Computed values

Compound; Symmetry; Theory; Remark; Result
O6TlY3; R-3; r²SCAN; -; "cell volume (hexagonal axes) 898.8 Å³; number of atoms in the cell 60"
NbPtTe4; P2/m; rev-vdW-DF2; -; unit cell volume (6 atoms) 161.3 Å³
Bi2Sb2Se3Te3; Cm; PET-OMat-S (machine-learned potential); -; volume of the conventional unit cell (20 atoms) 669.7 Å³
cesium zirconate (Cs2ZrO3); Cmcm; r2SCAN+rVV10; -; "conventional cell volume 510.5 Å³; number of atoms in the cell 24"
Ti5Re4Al; P4/mmm; r²SCAN; -; "unit cell volume (10 atoms) 152.2 Å³; volume per atom 15.22 Å³"
F48PdSn8Sr7; Fm-3m; r2SCAN0; -; "volume of the conventional unit cell 5181 Å³; number of formula units Z 4"
YZr8; I4/mmm; r²SCAN; -; "volume of the conventional unit cell 434.7 Å³; number of formula units Z 2"
O5SnTe; C2/c; HSE; -; unit cell volume (Z = 4) 445.3 Å³
Ca2Co4Ge4LuY; C2/m; N12; -; "unit cell volume (Z = 2) 420.8 Å³; volume per atom 17.53 Å³"
Pb2S5Zn3; R3m; r²SCAN; -; "volume of the unit cell (hexagonal axes) 740.7 Å³; number of atoms in the cell 30; volume per atom 24.69 Å³"
Mo3Pt2Cu3; R32; r²SCAN; -; unit cell volume (hexagonal axes, Z = 3) 347.0 Å³
AsAu2K; I-42d; HSE; doubtful; "volume of the unit cell 535.2 Å³; number of atoms in the cell 16; volume per atom 33.45 Å³"